First-principles data

compound; symmetry; functional; result
Sb2U; No. 129; PET-OMat-S (machine-learned potential); unit cell volume (Z = 2) 162.1 Å³
AlLa5O9; No. 156; DFT (PBEsol); volume of the conventional unit cell (15 atoms) 227.8 Å³